Simulation summary

According to PBE+U, Re2VBa4O12 (R-3m, No. 166) has a volume of the conventional unit cell (hexagonal axes, Z = 3) of 806.0 Å³.
At the DFT (r2SCAN) level, Mo2AlGe3 (C2) shows a volume of the unit cell of 359.3 Å³ and a number of formula units Z of 4.
According to hybrid DFT (HSE06), InAu4Sc (Cmmm, No. 65) has a unit cell volume of 221.4 Å³ and a number of formula units Z of 2.
According to DFT-PBEsol, Mn2MgO3 (C2/m, No. 12) has a unit cell volume of 243.8 Å³, a number of formula units Z of 4 and a volume per atom of 10.16 Å³.
According to DFT (r2SCAN), GaSb (Fm-3m) has a volume of the unit cell of 189.0 Å³, a number of formula units Z of 4 and a volume per atom of 23.63 Å³.
According to hybrid DFT (HSE06), CdY2Ag (P4/mmm) has a unit cell volume (Z = 1) of 101.2 Å³.
At the DFT-PBEsol level, InI (Cmcm) shows a unit-cell volume of 277.2 Å³, a number of atoms in the cell of 8 and a volume per atom of 34.65 Å³.
According to DFT (r2SCAN), NiPtAgTa (I-4m2, No. 119) has a unit cell volume of 118.7 Å³ and a number of atoms in the cell of 8.
According to PET-OMAD-S (machine-learned potential), In2Hf2C (R-3m, No. 166) has a unit cell volume (hexagonal axes) of 284.4 Å³, a number of formula units Z of 3 and a volume per atom of 18.96 Å³.
At the MACE-MPA-0 (machine-learned potential) level, SnCs2I6 double perovskite shows a volume of the conventional unit cell (36 atoms) of 1734 Å³ and a volume per atom of 48.18 Å³.
According to DFT-PBEsol, CdRbP (P4/nmm, No. 129) has a cell volume V of 160.4 Å³, a number of atoms in the cell of 6 and a volume per atom of 26.73 Å³.
At the DFT (r2SCAN) level, RuTiGe (P-6m2, No. 187) shows a conventional cell volume (3 atoms) of 45.00 Å³ and a volume per atom of 15.00 Å³.